First-principles data

With r²SCAN+rVV10, we obtain for Pnma SrRuO3(100) on I4/mcm Pt3Ge(112) a work of separation of 2.25 J/m², a shortest distance across of 2.13 Å and a contact potential of -1.72 eV.
With r²SCAN+U, we obtain for dirubidium chromate (Fddd) a computed least direct gap of 3.48 eV.
With r²SCAN+rVV10, we obtain for Sr2SbCl (I41/amd) a volume of 34.0 Å³ per atom.
With r²SCAN+rVV10, we obtain for mullite-type Bi2Al4O9(010) with a cubic K2SiF6(110) overlayer a work of separation of 0.43 J/m², a shortest distance across of 2.55 Å and an interface dipole of 0.12 eV.
Calculations on LaVNiP2 (I-4m2) with r²SCAN + spin-orbit coupling yield an orbital moments (spins along c, V) of -0.016 μB, an orbital moments (spins along c, Ni) of 0.007 μB, an orbital moments (spins along a, V) of -0.015 μB and an orbital moments (spins along a, Ni) of -0.004 μB.
With revPBE+D3, we obtain for BaNd2ZnO5 (I4/mcm) a static dielectric constant of 27.3. In the lab, it shows a static permittivity of 22.6 (ceramic, at 8.9 GHz).
With PET-OMAD-S (machine-learned potential), we obtain for a tungsten atom occupying a bismuth lattice site (WBi) in PtBiSe (P213) (1 in every 8 substituted) a substitution energy of 3.03 eV.
With r²SCAN shifted to the HSE06 gap, we obtain for Ca2MgAsP (Cmc21) a refractive index at long wavelengths of 2.71, an electronic permittivity of 7.36, a refractive index at 589 nm of 3.08, a birefringence at long wavelengths of 0.018, a birefringence at 589 nm of 0.025 and an onset of direct absorption at 1 per μm of 2.26 eV.
Calculations on TaPd4Zn5 (P4/mmm) with r²SCAN yield a field gradient Vzz (Ta) of 20.4 ×10²¹ V/m², a field gradient's asymmetry (Ta) of 0.00, a quadrupole coupling size (Ta) of 1563 MHz and a highest NQR line (Ta) of 335 MHz.
Calculations on ordered CaAg2Ga1.5Al0.5 (P-4m2) with r²SCAN yield a mean Bader basin volume (Ca) of 14.8 Å³, a mean Bader basin volume (Ag) of 25.0 Å³, a mean Bader basin volume (Ga) of 20.3 Å³ and a mean Bader basin volume (Al) of 13.8 Å³.
With G0W0+BSE, we obtain for Pd2SnPbF12 (R-3m) an energy of the lowest bright exciton of 4.422 eV.
With r²SCAN+rVV10, we obtain for NaLi(N3)2 (Pnma) a density of 1.82 g/cm³, an energy above competing phases of 49 meV/atom and a cohesive energy of 4.11 eV/atom.
Calculations on ErMnO3 (P63cm) with HSE (remark: 4f moments left out) yield a sizes of the largest moments within atomic spheres (Mn) of 3.26 μB. As measured, it has an ordered moment of 3.5 μB (hexagonal YMnO3 type, for Mn, neutron diffraction).
Calculations on Cs4SrO3 (Pbca) with HSE yield a computed band gap of 2.07 eV.
With r²SCAN, we obtain for Ba2Au3Al4Sn (P-4m2) a states at the Fermi level of 0.48 per eV per atom.
With r²SCAN, we obtain for La2Pt4AgSb3 (P-4m2) an electrons per atom (filled shells, La 5d) of 2.1, a band centre from the Fermi level (filled shells, La 5d) of -2.65 eV, an electrons per atom (filled shells, La 4f) of 0.2, a band centre from the Fermi level (filled shells, La 4f) of -1.97 eV, an electrons per atom (filled shells, Pt 5d) of 9.1 and a band centre from the Fermi level (filled shells, Pt 5d) of -3.52 eV.
Calculations on Mn2FeNi (Pmm2) (at a pressure of 6 GPa) with SG4 (remark: without LO-TO splitting) yield a highest zone-center phonon frequency of 350 cm⁻¹.
With HSE, we obtain for BaLuTe2 (P4/mmm) a computed band gap of 0.00 eV.
With r²SCAN, we obtain for Ca3Ni2Cu2As4 (P-3m1) a plasma frequency of 3.17 eV, a rms Fermi velocity of 4.52 ×10⁵ m/s, a resistivity times mean free path of 24.2 ×10⁻¹⁶ Ω m², a lowest plasma frequency of 0.45 eV, a highest plasma frequency of 3.86 eV and a resistivity times mean free path along best axis of 16.3 ×10⁻¹⁶ Ω m².
Calculations on SrAu2AgAl2 (C2/m) with r²SCAN yield a density of states within about 0.4 eV of the Fermi level of 0.322 states/eV per atom.
Calculations on thortveitite-type In2Si2O7(010) with a tetragonal MoSi2(001) overlayer with r²SCAN+rVV10 (remark: this method failed a lab check: work of separation) yield a work of separation of 2.33 J/m².
With r²SCAN, we obtain for a neutral gold-site vacancy (VAu) in ordered LaAu2Ga1.5Al0.5 (P-4m2) (under Au-rich growth conditions, 1a site at x = 0, y = 0, z = 0) a unrelaxed formation energy of 1.46 eV.
With r²SCAN, we obtain for Sr2ScPd7P3 (I-4m2) a resistivity at 300 K (a) of 28 μΩ cm and a resistivity at 300 K (c) of 220 μΩ cm.
Calculations on MgNiRh4Ga2 (P4/mmm) with r²SCAN yield a volume of 13.4 Å³ per atom.
With r²SCAN, we obtain for ScRh4ZnAl2 (P4/mmm) a field gradient Vzz (Sc) of -0.07 ×10²¹ V/m², a field gradient's asymmetry (Sc) of 0.00, a quadrupole coupling size (Sc) of 0.372 MHz, a highest NQR line (Sc) of 0.080 MHz, a field gradient Vzz (Rh) of -2.91 ×10²¹ V/m² and a field gradient's asymmetry (Rh) of 0.42.
Calculations on F on Se's site in Mo2Se3S (P3m1) (site 1a at 0 0 0.62, in the growth that favours it most) with r²SCAN+rVV10 with HSE06 band edges yield a formation energy with Fermi level in mid gap of 1.30 eV.
Calculations on CaCo3SiGe3O12 (R-3) with PET-OMat-S (machine-learned potential) yield a lowest optical phonon at the zone centre (negative if imaginary) of 62.81 cm⁻¹.
With PBEsol, for the best-conducting or the mean polarisation, we obtain for Co3GeSi5 (P3m1) (wavelength: 555, thickness: 10) (remark: above a zero of ε1 at 1.72 eV that is too damped to count) an energy of the lowest plasmon for the best-conducting or the mean polarisation of 21.09 eV.
Calculations on ZrTa3Pt2Ge4 (Cm) (+1% uniaxial strain along [001]) with r²SCAN yield a lattice constant a of 10.61 Å, a lattice constant b of 3.668 Å, a lattice constant c of 9.827 Å, a density of 12.92 g/cm³, a mean distance to the nearest neighbour of 2.555 Å and a shortest distance from Ge to its first shell of neighbours of 2.395 Å.
With HSE, we obtain for a chlorine atom occupying a sulfur lattice site (ClS) in iridium disulphide (Pnma) (Wyckoff position 4c at (0.49, 0.25, 0.72)) (remark: further charges may be stable) a transition level above valence band (+1/0) of 1.08 eV and a transition level below conduction band (+1/0) of 0.06 eV.
With r²SCAN, we obtain for Ca6MgGa5 (Cmmm) a states at the Fermi level per eV per atom of its element (Ca 3d) of 0.34, a states at the Fermi level per eV per atom of its element (Ga 4s) of 0.036 and a states at the Fermi level per eV per atom of its element (Ga 4p) of 0.59.
With HSE, we obtain for BaRhCoP2 (I-4m2) a volume of 18.3 Å³ per atom.